formula  symmetry  functional  result
NaUSn2S6  R3, #146  r²SCAN+rVV10  effective mass of holes in the a–b plane 2.1 m_0; c-axis hole mass m_h,c 1.2 m_0
Rb2LiVO4  Cmc21, #36  r2SCAN meta-GGA  effective mass of holes in the a direction 2.4 m_0; c-axis hole mass m_h,c 8.7 m_0; hole effective mass along the b axis 40 m_0
CuNiF5  P-1, #2  r²SCAN+U  hole mass m_h at 5 degrees from [01−1] 0.22 m_0; hole effective mass at 16° from the a axis 0.72 m_0; hole mass m_h at 6 degrees from [111] 4.4 m_0
Ca3Fe2Mo2O12  P1, #1  r²SCAN+U  hole mass m_h at 10 degrees from [1−10] 4.8 m_0; effective mass of holes at 9° to the ab-plane normal 8.7 m_0; hole mass m_h at 6 degrees from [110] 17 m_0
CaY3Ti4O12  P1, #1  r²SCAN+U  c-axis hole mass m_h,c 4.4 m_0; hole mass m_h at 13 degrees from [1−10] 7.9 m_0; hole mass m_h at 16 degrees from [110] 11 m_0
inverse trirutile Cr2WO6  P42/mnm  r²SCAN+U  effective mass of holes in the a–b plane 4.8 m_0; c-axis hole mass m_h,c 16 m_0
CaV2(PO4)3  C2, #5  r²SCAN+U  effective mass of holes in the a direction 27 m_0
Fr3PbHg2F9  P-3m1, #164  r2SCAN meta-GGA  effective mass of holes in the a–b plane 0.81 m_0; c-axis hole mass m_h,c 0.85 m_0
CaB2O4 (calcium metaborate)  P63, #173  r2SCAN meta-GGA  effective mass of holes in the a–b plane 7.8 m_0; c-axis hole mass m_h,c 6.8 m_0
C10H8BrN  P21/c, #14  r²SCAN+rVV10  hole mass m_h at 5 degrees from [10−1] 9.5 m_0; hole effective mass along the b axis 12 m_0; hole mass m_h at 19 degrees from [101] 15 m_0